Calculated properties

* ZnSeO₃ [Pnma], Se-site As: the study of a defect (r2SCAN+rVV10, against HSE06's band edges, with one trapped carrier's self-interaction removed) dopant E_form (mid-gap Fermi level) 0.59 eV